wurtzite-derived Mg2N3P, valence-band holes / PBEsol on HSE06 bands / a-axis drift mobility (300 K): 31 cm²/Vs / b-axis drift mobility (300 K): 23 cm²/Vs / c-axis drift mobility (300 K): 24 cm²/Vs
InAl3P4 in P-43m, electrons / PBEsol on HSE06 bands + spin-orbit coupling / carrier drift mobility (300 K): 280 cm²/Vs / weighted mobility (T = 300 K): 220 cm²/Vs / diffusivity D (T = 300 K): 7.2 cm²/s / carrier momentum relaxation time τm at T = 300 K: 71 fs / percent of resistivity from LA and TA phonons (rounded to the nearest 5%): 15 / conductivity effective mass at 300 K: 0.44 mₑ
chalcopyrite AgInS2 in No. 122, conduction electrons / PBEsol on HSE06 bands / a-axis drift mobility (300 K): 640 cm²/Vs / c-axis drift mobility (300 K): 710 cm²/Vs
Ge3O8Sn in No. 71, valence-band holes / PBEsol on HSE06 bands / a-axis drift mobility (300 K): 22 cm²/Vs / b-axis drift mobility (300 K): 28 cm²/Vs / c-axis drift mobility (300 K): 23 cm²/Vs